DFT results

## ZrCoAl4 (space group Pmma)
r²SCAN results
hull distance: 110 meV atom⁻¹
E_coh: 4.55 eV atom⁻¹
N(E_F): 0.63 per eV per atom
band-structure Sommerfeld coefficient γ_band: 8.88 mJ/(mol K²)
ρ: 4.55 g cm⁻³

## HfCo3B2 (space group P6/mmm)
PBEsol+DMFT results
electronic specific heat coefficient C_el/T: 6.774 mJ/(mol K²)

## Cd3Be2O5 (space group Pca21)
PET-MAD, harmonic, at constant volume, on a structure that the potential relaxed and DFT didn't results
constant-volume heat capacity C_V at 298 K (MLIP, harmonic approximation): 185 J/(mol K)

## W4Ru3Co (space group Fmmm)
PBEsol+DMFT results
electronic specific heat coefficient C_el/T: 20.464 mJ/(mol K²)

## BaIrPdAs2 (space group I-4m2)
r²SCAN results
hull distance: 92 meV atom⁻¹
E_coh: 4.52 eV atom⁻¹
N(E_F): 0.71 per eV per atom
band-structure Sommerfeld coefficient γ_band: 8.35 mJ/(mol K²)
ρ: 8.79 g cm⁻³
formation enthalpy with spin-orbit coupling: -0.718 eV atom⁻¹

## V2CrS4Se2 (space group P3m1), +1.5% biaxial strain in the (0001) plane
PBEsol+DMFT results
electronic specific heat coefficient C_el/T: 27.954 mJ/(mol K²)

## KLi4Ag3F12 (space group Im-3)
r²SCAN results
hull distance: 0.0 meV atom⁻¹
E_coh: 3.56 eV atom⁻¹
N(E_F): 0.76 per eV per atom
band-structure Sommerfeld coefficient γ_band: 36.0 mJ/(mol K²)
ρ: 4.59 g cm⁻³

## BaFeN2 (space group C2/c)
r²SCAN results
S_vib at 50 K: 14.0 J/(mol K)
S_vib at 100 K: 36.4 J/(mol K)
S_vib at 200 K: 74.4 J/(mol K)
S_vib at 298 K: 104.0 J/(mol K)
S_vib at 600 K: 165.6 J/(mol K)
S_vib at 1000 K: 214.8 J/(mol K)